Computed values

* amorphous As₃₀Ge₂₉Se₄₁: r²SCAN+rVV10 (remark: a learned potential made the glass; this method failed its lab check; its conductivities tend to be low) Allen-Feldman thermal conductivity (100 K) 0.152 W/(m K), Allen-Feldman thermal conductivity (150 K) 0.163 W/(m K), Allen-Feldman thermal conductivity (200 K) 0.168 W/(m K), Allen-Feldman thermal conductivity (250 K) 0.170 W/(m K), Allen-Feldman thermal conductivity (400 K) 0.173 W/(m K), Allen-Feldman thermal conductivity (500 K) 0.173 W/(m K)
* amorphous Al₂O₃-Y₂O₃-ZrO₂-La₂O₃ (23 mol% ZrO₂, 13.3 mol% Y₂O₃ and 8.8 mol% La₂O₃, balance Al₂O₃): r²SCAN+rVV10 (remark: a learned potential made the glass; this method failed its lab check; its conductivities tend to be low) Allen-Feldman thermal conductivity (100 K) 0.447 W/(m K), Allen-Feldman thermal conductivity (150 K) 0.646 W/(m K), Allen-Feldman thermal conductivity (200 K) 0.792 W/(m K), Allen-Feldman thermal conductivity (250 K) 0.898 W/(m K), Allen-Feldman thermal conductivity (400 K) 1.08 W/(m K), Allen-Feldman thermal conductivity (500 K) 1.13 W/(m K)
* amorphous (PbO)₀.₇₅(Ga₂O₃)₀.₂₅: r²SCAN+rVV10 (remark: a learned potential made the glass; this method failed its lab check; its conductivities tend to be low) Allen-Feldman thermal conductivity (600 K) 0.391 W/(m K)
* amorphous Ti₀.₈Nb₀.₁₂Pb₀.₀₈O₁.₉₈: r²SCAN+rVV10 (remark: a learned potential made the glass; this method failed its lab check; its conductivities tend to be low) Allen-Feldman thermal conductivity (600 K) 1.22 W/(m K)
* amorphous Si₀.₅H₀.₂₇N₀.₁₃B₀.₁ (mass density 1.971 g cm⁻³): r²SCAN+rVV10 (remark: a learned potential made the glass; this method failed its lab check; its conductivities tend to be low) Allen-Feldman thermal conductivity (600 K) 0.607 W/(m K)
* amorphous HfO₂-ZrO₂-Ta₂O₅-Nb₂O₅ (29.6 mol% ZrO₂, 13 mol% Ta₂O₅ and 10.5 mol% Nb₂O₅, balance HfO₂): r²SCAN+rVV10 (remark: a learned potential made the glass; this method failed its lab check; its conductivities tend to be low) Allen-Feldman thermal conductivity (100 K) 0.405 W/(m K), Allen-Feldman thermal conductivity (150 K) 0.560 W/(m K), Allen-Feldman thermal conductivity (200 K) 0.677 W/(m K), Allen-Feldman thermal conductivity (250 K) 0.763 W/(m K), Allen-Feldman thermal conductivity (400 K) 0.905 W/(m K), Allen-Feldman thermal conductivity (500 K) 0.950 W/(m K)
* amorphous Zr₀.₆₄Y₀.₃₆OxNy (N/(N+O) = 0.5): r²SCAN+rVV10 (remark: a learned potential made the glass; this method failed its lab check; its conductivities tend to be low) Allen-Feldman thermal conductivity (600 K) 1.06 W/(m K)
* amorphous Al₀.₆₉Si₀.₃₁OxNy (N/(N+O) = 0.32): r²SCAN+rVV10 (remark: a learned potential made the glass; this method failed its lab check; its conductivities tend to be low) Allen-Feldman thermal conductivity (600 K) 1.69 W/(m K)
* amorphous SnO₂-ZnO-HfO₂-GeO₂ (14 mol% ZnO, 12 mol% HfO₂ and 6 mol% GeO₂, balance SnO₂): r²SCAN+rVV10 (remark: a learned potential made the glass; this method failed its lab check; its conductivities tend to be low) Allen-Feldman thermal conductivity (100 K) 0.425 W/(m K), Allen-Feldman thermal conductivity (150 K) 0.572 W/(m K), Allen-Feldman thermal conductivity (200 K) 0.676 W/(m K), Allen-Feldman thermal conductivity (250 K) 0.750 W/(m K), Allen-Feldman thermal conductivity (400 K) 0.867 W/(m K), Allen-Feldman thermal conductivity (500 K) 0.903 W/(m K)
* amorphous Ti62Hf24Lu14 oxide: r²SCAN+rVV10 (remark: a learned potential made the glass; this method failed its lab check; its conductivities tend to be low) Allen-Feldman thermal conductivity (100 K) 0.419 W/(m K), Allen-Feldman thermal conductivity (150 K) 0.617 W/(m K), Allen-Feldman thermal conductivity (200 K) 0.770 W/(m K), Allen-Feldman thermal conductivity (250 K) 0.881 W/(m K), Allen-Feldman thermal conductivity (400 K) 1.06 W/(m K), Allen-Feldman thermal conductivity (500 K) 1.12 W/(m K)
* amorphous As₃₁Ge₁₂Sb₉Se₄₈: r²SCAN+rVV10 (remark: a learned potential made the glass; this method failed its lab check; its conductivities tend to be low) Allen-Feldman thermal conductivity (100 K) 0.131 W/(m K), Allen-Feldman thermal conductivity (150 K) 0.138 W/(m K), Allen-Feldman thermal conductivity (200 K) 0.142 W/(m K), Allen-Feldman thermal conductivity (250 K) 0.143 W/(m K), Allen-Feldman thermal conductivity (400 K) 0.145 W/(m K), Allen-Feldman thermal conductivity (500 K) 0.146 W/(m K)
* amorphous Y₂O₃-HfO₂-ZrO₂ (37.3 mol% ZrO₂ and 24.2 mol% Y₂O₃, balance HfO₂): r²SCAN+rVV10 (remark: a learned potential made the glass; this method failed its lab check; its conductivities tend to be low) Allen-Feldman thermal conductivity (100 K) 0.467 W/(m K), Allen-Feldman thermal conductivity (150 K) 0.648 W/(m K), Allen-Feldman thermal conductivity (200 K) 0.776 W/(m K), Allen-Feldman thermal conductivity (250 K) 0.865 W/(m K), Allen-Feldman thermal conductivity (400 K) 1.00 W/(m K), Allen-Feldman thermal conductivity (500 K) 1.04 W/(m K)
* amorphous Hf₀.₇La₀.₂₃Si₀.₀₇OxNy (N/(N+O) = 0.43): r²SCAN+rVV10 (remark: a learned potential made the glass; this method failed its lab check; its conductivities tend to be low) Allen-Feldman thermal conductivity (100 K) 0.382 W/(m K), Allen-Feldman thermal conductivity (150 K) 0.509 W/(m K), Allen-Feldman thermal conductivity (200 K) 0.606 W/(m K), Allen-Feldman thermal conductivity (250 K) 0.675 W/(m K), Allen-Feldman thermal conductivity (400 K) 0.788 W/(m K), Allen-Feldman thermal conductivity (500 K) 0.823 W/(m K)
* amorphous Ta₂O₅-TiO₂ (45 mol% TiO₂, balance Ta₂O₅): r²SCAN+rVV10 (remark: a learned potential made the glass; this method failed its lab check; its conductivities tend to be low) Allen-Feldman thermal conductivity (600 K) 0.871 W/(m K)
* amorphous As₅Ge₂₆Sb₁₃Se₅₆: r²SCAN+rVV10 (remark: a learned potential made the glass; this method failed its lab check; its conductivities tend to be low) Allen-Feldman thermal conductivity (100 K) 0.142 W/(m K), Allen-Feldman thermal conductivity (150 K) 0.151 W/(m K), Allen-Feldman thermal conductivity (200 K) 0.154 W/(m K), Allen-Feldman thermal conductivity (250 K) 0.156 W/(m K), Allen-Feldman thermal conductivity (400 K) 0.158 W/(m K), Allen-Feldman thermal conductivity (500 K) 0.159 W/(m K)
* amorphous Si₀.₆₇Al₀.₃₃OxNy (N/(N+O) = 0.37): r²SCAN+rVV10 (remark: a learned potential made the glass; this method failed its lab check; its conductivities tend to be low) Allen-Feldman thermal conductivity (100 K) 0.479 W/(m K), Allen-Feldman thermal conductivity (150 K) 0.742 W/(m K), Allen-Feldman thermal conductivity (200 K) 0.939 W/(m K), Allen-Feldman thermal conductivity (250 K) 1.09 W/(m K), Allen-Feldman thermal conductivity (400 K) 1.35 W/(m K), Allen-Feldman thermal conductivity (500 K) 1.44 W/(m K)